{"compound": "Ba5B2O2N4", "space_group": "No. 139", "method": "r2SCAN meta-GGA", "energy of formation [eV/atom]": -1.52}